Calculated properties

## ScTiTaO$_6$ (space group P4$_2$nm, no. 102)
r2SCAN results
conventional cell volume (18 atoms): 204.1 Å³
volume per atom: 11.34 Å³